IrAs3(100) [Im-3] on top of NdOBr(001) [P4/nmm] was studied in r2SCAN+rVV10, where its work of separation equals 0.30 J/m², its shortest distance across equals 3.44 Å and its interface dipole equals -0.06 eV.

Within r2SCAN, Ag2SnAsS4 (P1) is found to have a formation energy of -0.20 eV/atom.

Within r2SCAN, CaLaZnNbN4 (#82) is found to have a volume of 14.8 Å³/atom.

Fe2RhIr9 (#123) was studied in r2SCAN + SOC, where its magnetic anisotropy constant equals 4.41 MJ/m³ and its magnetic anisotropy energy equals 2.3 meV per magnetic atom.

Within r2SCAN+rVV10, KIn2Br3 (#139) is found to have a field gradient Vzz (K) of -0.26 ×10²¹ V/m², a field gradient's asymmetry (K) of 0.00, a quadrupole coupling size (K) of 0.383 MHz, a highest NQR line (K) of 0.192 MHz, a field gradient Vzz (In) of 1.00 ×10²¹ V/m² and a field gradient's asymmetry (In) of 0.00.

Ba3SiO (Pnma) was studied in r2SCAN+rVV10, where its vibrational free energy (50 K) equals 23 meV/atom, its vibrational free energy (100 K) equals 16 meV/atom, its vibrational free energy (200 K) equals -11 meV/atom, its vibrational free energy (298 K) equals -49 meV/atom, its vibrational free energy (600 K) equals -210 meV/atom and its vibrational free energy (1000 K) equals -484 meV/atom.

In2Sn2O7 (#227) was studied in r2SCAN shifted to the HSE06 gap, where its direct absorption at 589 nm equals 0.00 per μm and its efficiency of an ideal solar cell 0.5 μm thick by direct absorption equals 3.1 %.

InAlSe3 (#155) was studied in LDA, where its density of states within about 0.2 eV of the Fermi level equals 0.077 states/eV per atom.